First-principles data

Compound  Space group  Case  Theory  Remark  Surface energy σ [J/m^2]
Sc4SiN3(20-1) slab  #12  -  DFT-r2SCAN  -  1.57
C6O2F4  P21/c  (101) surface  r2SCAN+rVV10  -  0.14
BaRu2O8  C2/m  (110) surface, 4.7 Å film  DFT-r2SCAN  -  0.10
HfVO4(100) slab  #12  6.0 Å thick layer  DFT-r2SCAN  -  0.68
Mg3CuAl3Ge2(10-10) slab  #189  5.8 Å thick layer  DFT-r2SCAN  -  1.00
NiPtSi2(111) slab  #31  spin-restricted  DFT-r2SCAN  -  1.53
Sr2RuO5(100) slab  #62  2 O termination above Sr (out of SrRu), O, Ru (out of SrRu) and SrO  DFT-r2SCAN  -  0.66
Na2GeS3(100) slab  #36  -  DFT-r2SCAN  -  0.22
CaAl4(112) slab  #139  Al termination above CaAl2  DFT-r2SCAN  -  0.74
Si2ON2  Cmc21  (221) surface  r2SCAN+rVV10  may be polar  2.77
Cs6Ti7Te14  R-3  (10-11) surface  DFT-r2SCAN  -  0.12
FeCoSi(010) slab  #62  3.7 Å thick layer  DFT-r2SCAN  doubtful: it includes the strain energy of another functional's geometry  1.74
kyanite (Al2SiO5)  -  (100) facet, O (out of AlO) termination above Al (out of AlO) and O  DFT-r2SCAN  -  1.84
orthorhombic Sb2Se3  Pnma  (101) surface, ending in Se over Se  r2SCAN+rVV10  -  0.27
Ti5Zn4Al(101) slab  #123  8.3 Å thick layer  PET-OMat-S (machine-learned potential)  -  1.78
Rb6Cu3MnTa2Se4S8(012) slab  #70  -  DFT-r2SCAN  -  0.20
spinel MnSc2Se4(110) slab  -  a half layer of Se termination above a half layer of Sc, a half layer of Se and MnScSe2  DFT-r2SCAN  -  0.81
BiInTe(10-13) slab  #164  -  DFT-r2SCAN  -  0.41
Pr(SO4)Cl(100) slab  #14  a half layer of O termination above SO  DFT-r2SCAN  -  0.42
Y4AuCu2Zn(10-10) slab  #166  7.1 Å thick layer  DFT (LDA)  doubtful: it includes the strain energy of another functional's geometry  1.37
Co2GaAl(110) slab  #225  -  DFT-r2SCAN  -  2.00
TaOsP  Pnma  (111) surface  DFT-r2SCAN  -  2.16
Ca2RuGa3  P63/mmc  (21-30) surface  DFT-r2SCAN  -  0.97
alpha-aluminum fluoride(10-10) slab  -  -  DFT-r2SCAN  -  1.10